Computed values

Cs2NbAtBr5 [#42] by r²SCAN+rVV10 → cell volume 1311 Å³, number of formula units Z 4
Li4Pt9H27 [#164] by r2SCAN → unit-cell volume (40 atoms) 365.6 Å³, volume per atom 9.140 Å³